1. Ti6CoGa2 [P-62m]: HSE cell volume V (Z = 1) 141.3 Å³
2. VWO5 [P4/n]: HSE06+D3(BJ) conventional cell volume 185.1 Å³, number of atoms in the cell 14
3. FeNiP [I-4m2, tetragonal]: r²SCAN unit cell volume (Z = 2) 72.54 Å³
4. Ba5La [P4/mmm]: GGA-PBEsol cell volume V (Z = 1) 314.7 Å³
5. Ti2NbCN2 [Immm, orthorhombic]: PET-MAD-S 1.6 (machine-learned potential) conventional cell volume 122.2 Å³, number of atoms in the cell 12, volume per atom 10.19 Å³
6. Cs2MoBr6 [P-3m1]: PET-OMat-S (machine-learned potential) unit cell volume (9 atoms) 341.2 Å³
7. NiNbF6 [R-3, rhombohedral]: GGA-PBE cell volume V (hexagonal axes, 24 atoms) 354.2 Å³, volume per atom 14.76 Å³
8. Ni8Al [I4/mmm, tetragonal]: EAM (force field) unit cell volume (Z = 2) 204.3 Å³, volume per atom 11.35 Å³
9. MgAl2Se4 [Ama2, orthorhombic]: r²SCAN conventional cell volume (28 atoms) 714.2 Å³
10. Hf3RhCo2Al3 [P-62m, hexagonal]: SevenNet-0 (machine-learned potential) unit cell volume (Z = 1) 144.6 Å³
11. HBO2 [P21]: GGA-PBEsol unit-cell volume (16 atoms) 110.7 Å³
12. LuYInGa [P4mm]: rSCAN volume of the unit cell (Z = 1) 94.63 Å³
13. NiHf2O6 [P212121]: r2SCAN+U unit cell volume (Z = 4) 398.9 Å³
14. PbSnSSe [Cm, monoclinic]: r2SCAN+rVV10 volume of the unit cell (Z = 4) 427.7 Å³
15. Ba3CaCo2O8 [P-3m1, trigonal]: r²SCAN (remark: not the ground state) conventional cell volume (14 atoms) 227.4 Å³
16. Mg2InSbSe2 [Imm2]: r²SCAN unit cell volume 355.2 Å³, number of formula units Z 2
17. LaNi9Ge2 [I41/amd, tetragonal]: r²SCAN volume of the unit cell (Z = 4) 613.4 Å³, volume per atom 12.78 Å³
18. NbAs2 [C2/m, monoclinic]: GGA-PBEsol unit-cell volume 212.5 Å³, number of formula units Z 4
19. Ta6Au5C4 [R-3m]: r²SCAN unit cell volume (hexagonal axes, 45 atoms) 649.8 Å³
20. La3Te4 [I-43d]: r²SCAN unit-cell volume 918.7 Å³, number of formula units Z 4, volume per atom 32.81 Å³
21. AuCuSeS3 [P21/m, monoclinic]: r2SCAN+rVV10 volume of the unit cell 238.6 Å³, number of formula units Z 2
22. BaPb2Ti3O9 [Cmmm]: GGA-PBE unit cell volume 380.3 Å³, number of formula units Z 2
23. Ti2TaW6 [C2/m]: GGA-PBEsol cell volume V (18 atoms) 284.1 Å³
24. Zr2PdAg3Al2 [P3m1, trigonal]: r²SCAN cell volume (Z = 1) 145.3 Å³
25. AgSn2GeSe4 [P2/m, monoclinic]: r²SCAN unit cell volume (Z = 1) 190.8 Å³
26. K4Cr3Cl10 [I4/mmm, tetragonal]: r2SCAN+U+rVV10 unit cell volume (Z = 2) 845.6 Å³
27. Ta2NbIr [Fm-3m, cubic]: rVV10 unit cell volume (16 atoms) 276.1 Å³
28. AgAl2Te3I [Cm, monoclinic]: MACE-MPA-0 (machine-learned potential) volume of the unit cell (Z = 2) 487.0 Å³
29. TiTa2Mo6 [P-31m, trigonal]: r²SCAN cell volume V 145.6 Å³, number of atoms in the cell 9
30. La2Pd4Al3 [Cmce, orthorhombic]: GGA-PBEsol conventional cell volume 674.6 Å³, number of atoms in the cell 36, volume per atom 18.74 Å³
31. MnFePt3Ni3 [P-4m2, tetragonal]: PET-OMat-S (machine-learned potential) conventional cell volume 103.5 Å³, number of formula units Z 1
32. Sr4CaS5 [I4/mmm, tetragonal]: MS2 unit-cell volume 533.5 Å³, number of atoms in the cell 20, volume per atom 26.68 Å³